First-principles data

[r2SCAN+rVV10 with HSE06 band edges] bismuthinite (bismuth sulphide) (Pnma, #62), sulfur interstitial: zero-phonon line (ZPL) for electron capture at q = +4 = 1.00 eV, reorganization energy for electron capture by the q = +4 defect = 0.92 eV, avg. phonon energy (e⁻ capture at q = +4) = 16 meV, Huang–Rhys factor (lower bound) for electron capture in the +4 charge state = 57.4, configuration-coordinate crossing-point barrier for electron capture by the +4 charge state = 0.00 eV
[r2SCAN with HSE06 band edges] B2CS (I-42d), interstitial S: zero-phonon line energy E_ZPL for capture of a hole by the defect with charge 0 = 1.25 eV, reorganisation energy λ for hole capture by a centre of charge 0 = 1.18 eV
[r2SCAN with HSE06 band edges] calcium magnesium disilicate (C2/c, #15), manganese replacing magnesium (remark: further charges may be stable; Its formation energy is below zero at every Fermi level, so either the crystal takes up this defect in bulk, or a competing phase that would limit it isn't listed): zero-phonon line (ZPL) for electron capture at q = +1 = 3.98 eV, reorganization energy for electron capture by the q = +1 defect = 1.44 eV, avg. phonon energy (e⁻ capture at q = +1) = 77 meV, Huang–Rhys factor (lower bound) for electron capture in the +1 charge state = 18.6, configuration-coordinate crossing-point barrier for electron capture by the +1 charge state = 1.12 eV, emission peak energy for radiative electron capture in charge state +1 = 2.54 eV
[r2SCAN with HSE06 band edges] spinel Sc₂ZnO₄, lithium replacing zinc: zero-phonon line (ZPL) for electron capture at q = 0 = 4.44 eV, reorganization energy for electron capture by the q = 0 defect = 1.02 eV, avg. phonon energy (e⁻ capture at q = 0) = 60 meV, Huang–Rhys factor (lower bound) for electron capture in the 0 charge state = 17.0, configuration-coordinate crossing-point barrier for electron capture by the 0 charge state = 2.88 eV, emission peak energy for radiative electron capture in charge state 0 = 3.42 eV
[r2SCAN with HSE06 band edges] B-Nb2O5 (C2/c), Cl on O's site, site 8f at 0.11 0.45 0.97 (remark: further charges may be stable): zero-phonon line energy E_ZPL for capture of a hole by the defect with charge 0 = 3.51 eV, reorganisation energy λ for hole capture by a centre of charge 0 = 0.58 eV, mean phonon energy ħω for hole capture at q = 0 = 81 meV, lower bound on the HR factor for hole capture at charge 0 = 7.1, classical barrier height E_b for nonradiative h⁺ capture at q = 0 = 3.73 eV, free-to-bound emission peak (radiative hole capture, initial q = 0) = 2.93 eV
[r2SCAN with HSE06 band edges] tin(II) oxide carbodiimide (Pccn, #56), tin antisite on the nitrogen site: zero-phonon line energy E_ZPL for capture of a hole by the defect with charge -1 = 1.10 eV, reorganisation energy λ for hole capture by a centre of charge -1 = 0.40 eV, mean phonon energy ħω for hole capture at q = -1 = 55 meV, classical barrier height E_b for nonradiative h⁺ capture at q = -1 = 0.31 eV, free-to-bound emission peak (radiative hole capture, initial q = -1) = 0.71 eV, luminescence band width at 300 K for capture of a hole by the defect with charge -1 = 0.39 eV
[r2SCAN with HSE06 band edges] lanthanum metaborate (C2/c, #15), nitrogen replacing oxygen, Wyckoff position 8f (0.11, 0.11, 0.72): zero-phonon line (ZPL) for electron capture at q = 0 = 4.79 eV, reorganization energy for electron capture by the q = 0 defect = 1.41 eV, avg. phonon energy (e⁻ capture at q = 0) = 95 meV, emission peak energy for radiative electron capture in charge state 0 = 3.38 eV, PL FWHM (300 K, electron capture, initial charge 0) = 0.88 eV
[r2SCAN with HSE06 band edges] ordered Sr₀.₅Ca₀.₅O (I4₁/amd, #141), missing oxygen atom (remark: further charges may be stable): zero-phonon line (ZPL) for electron capture at q = +2 = 2.69 eV, reorganization energy for electron capture by the q = +2 defect = 0.83 eV, avg. phonon energy (e⁻ capture at q = +2) = 48 meV, Huang–Rhys factor (lower bound) for electron capture in the +2 charge state = 17.3, configuration-coordinate crossing-point barrier for electron capture by the +2 charge state = 1.03 eV, emission peak energy for radiative electron capture in charge state +2 = 1.86 eV
[r2SCAN with HSE06 band edges] TiO2-II (Pbcn), interstitial O: zero-phonon line (ZPL) for electron capture at q = +2 = 2.98 eV, configuration-coordinate crossing-point barrier for electron capture by the +2 charge state = 0.05 eV
[r2SCAN with HSE06 band edges] ZB gallium monoarsenide, interstitial manganese (remark: further charges may be stable): zero-phonon line energy E_ZPL for capture of a hole by the defect with charge +1 = 1.05 eV, free-to-bound emission peak (radiative hole capture, initial q = +1) = 0.55 eV, luminescence band width at 300 K for capture of a hole by the defect with charge +1 = 0.38 eV
[r2SCAN with HSE06 band edges] Zn₂MgSe₃ (Cc, #9), lithium replacing zinc, Wyckoff position 4a (0.0, 0.25, 0.5) (remark: further charges may be stable): zero-phonon line (ZPL) for electron capture at q = 0 = 2.35 eV
[r2SCAN with HSE06 band edges] Ga₂Ca₃P₄ (C2/c, #15), oxygen replacing phosphorus, Wyckoff position 8f (0.15, 0.09, 0.94) (remark: further charges may be stable): zero-phonon line energy E_ZPL for capture of a hole by the defect with charge -1 = 0.91 eV, reorganisation energy λ for hole capture by a centre of charge -1 = 0.55 eV, mean phonon energy ħω for hole capture at q = -1 = 28 meV, lower bound on the HR factor for hole capture at charge -1 = 19.7, classical barrier height E_b for nonradiative h⁺ capture at q = -1 = 0.06 eV